Simulation summary

Formula	Symmetry	System	Method	Remark	Result
Pmn21 Cu3AsS4(110) on P4/nmm BaHBr(001)	-	-	r2SCAN+rVV10	-	work of separation 0.20 J/m²; shortest distance across 2.68 Å; interface dipole 0.05 eV
monoclinic C13H14N3O4P	C2	-	r2SCAN+rVV10	-	volume 9.1 Å³/atom
orthorhombic VWN3	Pmc21	-	r²SCAN	-	density 9.48 g/cm³; cohesive energy 6.17 eV/atom; states at Fermi level 0.038 per eV per atom
Ruddlesden–Popper Cs3Pb2Br7	-	-	r2SCAN+rVV10	-	formation energy -1.55 eV/atom
BaNi3S3	P63/m	-	r²SCAN	-	largest spin moment within a sphere 0.68 μB
tetragonal neodymium oxide bromide (NdOBr)	P4/nmm	-	r²SCAN	-	mean longitudinal polar phonon 36 meV
ErCoO3	Pnma	-	r2SCAN+U	-	vibrational free energy (50 K) 71 meV/atom; vibrational free energy (100 K) 70 meV/atom; vibrational free energy (200 K) 62 meV/atom; vibrational free energy (298 K) 48 meV/atom; vibrational free energy (600 K) -32 meV/atom; vibrational free energy (1000 K) -192 meV/atom
hexagonal Ti2Pb	P63/mmc	-	LDA	-	volume 17.8 Å³/atom
tetragonal Mo2TcB2	P4/mbm	-	r²SCAN	-	net magnetic moment 0.00 μB/atom
vanadium(IV) oxide(R)	-	-	r2SCAN+U	-	quadrupole coupling size (O) 1.62 MHz; highest NQR line (O) 0.481 MHz
tetragonal Li7O2Cl3	I4/mmm	-	HSE06	-	computed smallest direct gap 6.813 eV
cubic CuInCr4S8	F-43m	temperature: 300	Boltzmann equation in r2SCAN	-	mean width of the phonons, as a share of their frequency, at 300 K by the Boltzmann equation in r2SCAN 0.80 %; share of the lattice thermal conductivity that is tunnelling between modes at 300 K by the Boltzmann equation in r2SCAN 1.61 %
Zr2AlN MAX phase	-	face: (0 0 1), rich: N	r²SCAN	-	surface energy of the lowest termination of (001) at the N-rich limit 2.21 J/m²; work function of the lowest termination of (001) at the N-rich limit 3.99 eV
rhombohedral B5AlN4As2	R3	at the lattice parameters of B5AlN4P2	r²SCAN	-	median energy of the optical transitions 7.418 eV
α-aluminum(III) oxide	R-3c	Y-for-Al substitution (Y_Al)	HSE06	at or just beyond a band edge in HSE06	transition level above valence band (0/-1) 8.36 eV; transition level below conduction band (0/-1) -0.26 eV
hexagonal SrIr3Si2	P6/mmm	-	r²SCAN	-	absorption of a small sphere in water (400 to 700 nm) 23 μm²/μm³; absorption of a small sphere in water (700 to 1350 nm) 4.3 μm²/μm³
tetragonal NH4CrF4	P42/mbc	-	HSE06	-	sizes of the largest moments within atomic spheres (Cr) 2.40 μB
Pb5Al3F19	I4cm	-	r²SCAN	-	formation energy -3.16 eV/atom
monoclinic gallium sesquioxide	-	defect pair of a F-for-O substitution and a Be-for-Ga substitution (F_O–Be_Ga)	HSE06	-	net spin moment (charge +1) 1 μB; net spin moment (charge 0) 0 μB
hexagonal close-packed zirconium	-	-	r²SCAN	-	superconducting temperature at other mu star (0.10) 2.2 K; superconducting temperature at other mu star (0.16) 0.80 K
hexagonal EuNi5	P6/mmm	-	r²SCAN	-	field gradient Vzz (Eu) 4.81 ×10²¹ V/m²; field gradient's asymmetry (Eu) 0.00; quadrupole coupling size (Eu) 105 MHz; highest NQR line (Eu) 31.5 MHz
rock-salt RbCl	Fm-3m	holes	r2SCAN with spin–orbit coupling	-	Seebeck coefficient at 900 K (doping 1e+18 per cm³) 907 μV/K; Seebeck coefficient at 900 K (doping 1e+19 per cm³) 709 μV/K; Seebeck coefficient at 900 K (doping 1e+20 per cm³) 511 μV/K; Seebeck coefficient at 900 K (doping 1e+21 per cm³) 314 μV/K
monoclinic Tl2PbHfSe4	C2/c	neutral antisite Tl on the Pb sublattice (Tl_Pb), vs. pure elements, 32 atoms/cell	rev-vdW-DF2	doubtful: it includes the strain energy of another functional's geometry	formation energy 0.90 eV
Ir3Si2	P-3m1	-	r²SCAN	-	percent change of axes for 1 percent of volume (a) 0.22; percent change of axes for 1 percent of volume (c) 0.56
trigonal DyTm2N3	P-3m1	-	r²SCAN	-	volume 14.0 Å³/atom
Ca0.1Sr0.9MoO4	I41/a	random alloy	r²SCAN	-	mixing energy 2.0 meV/atom; interaction parameter 0.134 eV per shared site; density 4.65 g/cm³; volume above Vegard's law 0.1 %
tetragonal Sc2Rh3In	P4/mmm	-	r²SCAN	-	unscreened plasma energy of free electrons 2.94 eV; least unscreened plasma energy over polarisations 1.61 eV; lowest plasmon 12.20 eV; plasmonic quality −ε1/ε2 at 633 nm 0.15; sunlight absorbed by an opaque piece 45 %; daylight through a 10 nm film 37 %
tetragonal MgZrN2	I41/amd	antisite Zr on the Mg sublattice (Zr_Mg), under the most favorable growth conditions for the defect	r2SCAN with HSE06 band edges	further charges may be stable; Its formation energy is below zero at every Fermi level, so either the crystal takes up this defect in bulk, or a competing phase that would limit it isn't listed	formation energy with Fermi level at valence band top (charge +2) -3.51 eV; formation energy with Fermi level at valence band top (charge +1) -1.92 eV; formation energy with Fermi level at valence band top (charge 0) -0.32 eV
monoclinic BaSr4Te5	C2/m	-	MACE-MPA-0 (machine-learned potential)	-	elastic Debye temperature 205.3 K
triclinic C10H8N2O2Te	P-1	-	SevenNet-l3i5+D3(BJ) (machine-learned potential)	doubtful: it relaxed to a cell whose proportions differ from the given one's by over 8%; without LO-TO splitting	highest zone-center phonon frequency 3157 cm-1
tetragonal Ca10Bi4O3	I4/mmm	(001) face, Ca2O-terminated, with CaBi beneath and, on the other side, CaBi-terminated, with O beneath	r2SCAN+rVV10	-	mean surface energy 0.31 J/m²; mean tensile surface stress averaged over directions 1.7 N/m
tetragonal carbon diselenide (CSe2)	P42/mnm	+2.25% shear, axes [110] and [001]	HSE06+D3	doubtful	hole mass (harmonic mean over directions) 0.940 m_e